formula & symmetry & method & cell volume V [Å³] & number of formula units Z & volume per atom [Å³] \\
\hline
FeGe2 & I4/mcm & HSE06+D3 & 168.8 & 4 & 14.07 \\